Computed values

* LaNiO2 (P4/mmm), at 15 GPa: PBEsol+DMFT electronic heat capacity coefficient γ 24.876 mJ/(mol K²)
* La3Pd2Zn4 (C2/m): r2SCAN energy above hull 24 meV/atom, cohesive energy 3.47 eV/atom, states at Fermi level 0.68 per eV per atom, unenhanced Sommerfeld coefficient 14.49 mJ/(mol K²), density 7.29 g/cm³
* Sr2MnO3Cl (P4/nmm): r2SCAN energy above hull 8 meV/atom, cohesive energy 5.12 eV/atom, states at Fermi level 0.14 per eV per atom, unenhanced Sommerfeld coefficient 2.38 mJ/(mol K²), density 4.74 g/cm³
* Zr3Ti2Zn, (110)-oriented film, thickness of about 9 Å, with substitution of the outermost Ti by Hf: PBEsol+DMFT electronic heat capacity coefficient γ 22.470 mJ/(mol K²)
* LaNiTeO6 (C2): r²SCAN+U isochoric heat capacity (50 K) 27.0 J/(mol K), isochoric heat capacity (100 K) 67.5 J/(mol K), isochoric heat capacity (200 K) 131.4 J/(mol K), isochoric heat capacity (298 K) 168.3 J/(mol K), isochoric heat capacity (600 K) 207.0 J/(mol K), isochoric heat capacity (1000 K) 217.8 J/(mol K)
* Ti4O5 (I4/m), +2% biaxial strain in the (100) plane, other dimensions held: PBEsol+DMFT electronic heat capacity coefficient γ 14.688 mJ/(mol K²)
* Dy6Co2Al (Immm): r2SCAN energy above hull 6 meV/atom, states at Fermi level 0.62 per eV per atom, unenhanced Sommerfeld coefficient 13.23 mJ/(mol K²), density 8.55 g/cm³, net moment without 4f moments 0.00 μB per formula unit
* NiSbP (P21/c): r2SCAN energy above hull 71 meV/atom, cohesive energy 3.78 eV/atom, states at Fermi level 0.37 per eV per atom, unenhanced Sommerfeld coefficient 2.64 mJ/(mol K²), density 6.77 g/cm³, formation energy with spin-orbit coupling -0.252 eV/atom
* Cu4Ag (P4/nmm): r2SCAN energy above hull 52 meV/atom, cohesive energy 3.64 eV/atom, states at Fermi level 0.28 per eV per atom, unenhanced Sommerfeld coefficient 3.35 mJ/(mol K²), density 9.51 g/cm³
* Sr8Mn3RuO16 (I4/mmm): r²SCAN+U energy above hull 2 meV/atom, states at Fermi level 0.04 per eV per atom, unenhanced Sommerfeld coefficient 2.5 mJ/(mol K²), density 5.47 g/cm³
* LaMn2PN (Cmcm): r2SCAN energy above hull 0.0 meV/atom, cohesive energy 4.81 eV/atom, states at Fermi level 0.42 per eV per atom, unenhanced Sommerfeld coefficient 4.90 mJ/(mol K²), density 6.27 g/cm³
* CaLa7Sc8O24 (Pm): r2SCAN energy above hull 27 meV/atom, cohesive energy 6.98 eV/atom, states at Fermi level 0.44 per eV per atom, unenhanced Sommerfeld coefficient 41.2 mJ/(mol K²), density 5.50 g/cm³
* In3BiSe (P21/m): r²SCAN+rVV10 energy above hull 61 meV/atom, cohesive energy 2.85 eV/atom, states at Fermi level 0.013 per eV per atom, unenhanced Sommerfeld coefficient 0.15 mJ/(mol K²), density 7.01 g/cm³, formation energy with spin-orbit coupling -0.207 eV/atom
* HfZr3Mo2Si4 (Amm2), (001)-plane biaxial strain: -2%: PBEsol+DMFT electronic heat capacity coefficient γ 7.83 mJ/(mol K²)
* ScRhSb (F-43m): r2SCAN energy above hull 0.0 meV/atom, cohesive energy 5.05 eV/atom, states at Fermi level 0.86 per eV per atom, unenhanced Sommerfeld coefficient 6.12 mJ/(mol K²), density 7.21 g/cm³, formation energy with spin-orbit coupling -1.045 eV/atom
* Cu4HfS4 (I-42m): r2SCAN isochoric heat capacity (50 K) 71.1 J/(mol K), isochoric heat capacity (100 K) 138.6 J/(mol K), isochoric heat capacity (200 K) 189.9 J/(mol K), isochoric heat capacity (298 K) 207.0 J/(mol K), isochoric heat capacity (600 K) 219.6 J/(mol K), isochoric heat capacity (1000 K) 223.2 J/(mol K)